Computed values

monoclinic BaSrBi2OSe4 (space group No. 11) was studied in r²SCAN, where its crystallographic density Dx equals 6.32 g/cm3 and its cohesive energy equals 3.86 eV per atom.
Within r²SCAN, hexagonal MoAs (space group No. 187) is found to have a crystallographic density Dx of 8.766 g/cm3, an average nearest-neighbor distance of 2.552 Å, a length of lattice vector a of 3.353 Å, a lattice constant c of 3.325 Å and an average distance from the As site to its 6 nearest neighbors of 2.552 Å.
Measurements on Cu3SbS4 (famatinite, I-42m) find a density of 4.687 g/cm³ (299 K, X-ray density). Within GGA-PBEsol, cubic Cu3SbS4 (space group No. 215) is found to have a crystallographic density Dx of 4.753 g/cm3, an average nearest-neighbor distance of 2.395 Å, a length of lattice vector a of 5.360 Å and an average distance from the Sb site to its 4 nearest neighbors of 2.489 Å.
ZnCoAlO4 (space group Imma) was studied in r²SCAN, where its crystallographic density Dx equals 5.45 g/cm3, its energy relative to competing phases equals 0 meV per atom and its cohesive energy equals 5.22 eV per atom.
Within r²SCAN, amorphous Co38Fe38B24 (remark: a learned potential made the glass) is found to have a mass density ρm of 7.74 g/cm3.
Experimentally, Be2SiO4 (phenakite, R-3) has a density of 2.95 g/cm³ (specific gravity). Be2SiO4 (space group Pmn21) was studied in r²SCAN, where its crystallographic density Dx equals 2.99 g/cm3, its energy relative to competing phases equals 77 meV per atom and its cohesive energy equals 6.31 eV per atom.
NaCl-type GdTe was studied in r²SCAN, where its crystallographic density Dx equals 7.84 g/cm3, its cohesive energy equals 4.71 eV per atom and its DOS at EF equals 0.649 per eV per atom.
Within r2SCAN+rVV10, amorphous Si64Al31Ca5 oxide (remark: a learned potential made the glass) is found to have a dens. of 2.360 g/cm3, a Young's modulus of 70.196 GPa, an average cation coordination of 4.135, a mean bond length ⟨d⟩ of 1.729 Å and a ΔEf of -3.023 eV per atom.
cubic Rh2CoGa (space group No. 225) was studied in r²SCAN, where its crystallographic density Dx equals 10.60 g/cm3, its energy relative to competing phases equals 24 meV per atom and its cohesive energy equals 4.98 eV per atom.
In2CS (space group I-42d) was studied in r²SCAN, where its crystallographic density Dx equals 5.48 g/cm3, its energy relative to competing phases equals 359 meV per atom and its cohesive energy equals 3.84 eV per atom.
Within r²SCAN, rhombohedral Pt9Ag17As (space group No. 160) is found to have a crystallographic density Dx of 13.65 g/cm3, an energy relative to competing phases of 41 meV per atom, a cohesive energy of 3.85 eV per atom and a DOS at EF of 0.43 per eV per atom.
triclinic AgBi2GaO5 (space group No. 2) was studied in r2SCAN+rVV10, where its crystallographic density Dx equals 7.98 g/cm3, its energy relative to competing phases equals 52 meV per atom and its cohesive energy equals 4.19 eV per atom.
Measurements on ZnMoO4 (P-1) find a density of 4.34 g/cm³. ZnMoO4 (space group P2/c) was studied in r2SCAN+U, where its crystallographic density Dx equals 5.72 g/cm3 and its energy relative to competing phases equals -29 meV per atom.
monoclinic Pt3RhO5 (space group No. 6) was studied in r²SCAN, where its crystallographic density Dx equals 11.44 g/cm3, its energy relative to competing phases equals 65 meV per atom, its cohesive energy equals 4.67 eV per atom and its DOS at EF equals 0.35 per eV per atom.
Within r2SCAN+rVV10, amorphous 59.4SiO2–14.3La2O3–26.3ZrO2 (mol%) (remark: a learned potential made the glass) is found to have a mass density ρm of 4.17 g/cm3.
orthorhombic perovskite YCoO3 was studied in r2SCAN+U, where its crystallographic density Dx equals 6.35 g/cm3.
Within r2SCAN+rVV10, amorphous 85.2In2O3–14.8MgO (mol%) (remark: a learned potential made the glass) is found to have a dens. of 6.711 g/cm3, a Young's modulus of 115.047 GPa, an average cation coordination of 5.560, a mean bond length ⟨d⟩ of 2.153 Å and a ΔEf of -1.854 eV per atom.
Within r2SCAN+rVV10, anti-Th3P4-type Gd4Sb3 is found to have a crystallographic density Dx of 8.30 g/cm3, an energy relative to competing phases of -31 meV per atom, a cohesive energy of 4.90 eV per atom and a DOS at EF of 0.15 per eV per atom.
Within r2SCAN+U, CaMn4O5 (space group I4/m) is found to have a crystallographic density Dx of 4.91 g/cm3 and an energy relative to competing phases of 11 meV per atom.
Ca7BeNb8F48 (space group P1) was studied in r²SCAN, where its crystallographic density Dx equals 2.79 g/cm3, its energy relative to competing phases equals 54 meV per atom and its cohesive energy equals 5.32 eV per atom.
monoclinic NaCuF3 (space group No. 14) was studied in r²SCAN (remark: elastically unstable), where its crystallographic density Dx equals 4.10 g/cm3.
Within r2SCAN+U, MnScTiO5 (space group Pbam) is found to have a crystallographic density Dx of 4.36 g/cm3 and an energy relative to competing phases of 76 meV per atom.
amorphous Si22Ge19Se45S14 was studied in r2SCAN+rVV10 (remark: a learned potential made the glass), where its dens. equals 3.600 g/cm3, its Young's modulus equals 18.462 GPa, its average coordination number equals 2.780, its mean bond length ⟨d⟩ equals 2.356 Å and its ΔEf equals -0.328 eV per atom.
As measured, BiF3 (phase not stated) has a density of 8.25 g/cm³ (293 K). orthorhombic BiF3 (space group No. 63) was studied in HSE06+D3, where its crystallographic density Dx equals 8.066 g/cm3, its average nearest-neighbor distance equals 2.290 Å, its length of lattice vector a equals 3.805 Å, its cell length b equals 7.934 Å, its lattice constant c equals 7.255 Å and its average distance from the Bi site to its 3 nearest neighbors equals 2.321 Å.
Measurements on Li2ZnGeS4 (α, orthorhombic) find a density of 2.922 g/cm³ (X-ray density). orthorhombic Li2ZnGeS4 (space group No. 39) was studied in GGA-PBEsol, where its crystallographic density Dx equals 2.955 g/cm3, its average nearest-neighbor distance equals 2.267 Å, its length of lattice vector a equals 7.886 Å, its cell length b equals 7.751 Å and its lattice constant c equals 10.30 Å.
Within r2SCAN+rVV10, amorphous Si38Te37Se25 (remark: a learned potential made the glass) is found to have a dens. of 3.799 g/cm3, a Young's modulus of 16.750 GPa, an average coordination number of 2.777, a mean bond length ⟨d⟩ of 2.432 Å and a ΔEf of -0.130 eV per atom.
Within r2SCAN+rVV10, orthorhombic Ba2SnTeSe5 (space group No. 36) is found to have a crystallographic density Dx of 5.43 g/cm3.
tetragonal YSiO (space group No. 129) was studied in r²SCAN, where its crystallographic density Dx equals 4.11 g/cm3, its energy relative to competing phases equals 153 meV per atom, its cohesive energy equals 6.09 eV per atom and its DOS at EF equals 0.19 per eV per atom.
Within r2SCAN+rVV10, orthorhombic Sc4As3Te (space group No. 65) is found to have a crystallographic density Dx of 5.15 g/cm3, an energy relative to competing phases of 36 meV per atom, a cohesive energy of 5.13 eV per atom and a DOS at EF of 0.26 per eV per atom.
Within HSEsol, TlCu15Ga16Te32 (space group P1) is found to have a crystallographic density Dx of 6.09 g/cm3 and an energy relative to competing phases of 24 meV per atom.
triclinic BiTe2 (space group No. 2) (spin-unpolarized) was studied in r2SCAN+rVV10, where its crystallographic density Dx equals 7.41 g/cm3 and its cohesive energy equals 2.71 eV per atom.
Within r²SCAN, orthorhombic YTa2N4 (space group No. 62) is found to have a crystallographic density Dx of 10.26 g/cm3, an energy relative to competing phases of 75 meV per atom, a cohesive energy of 7.09 eV per atom and a DOS at EF of 0.28 per eV per atom.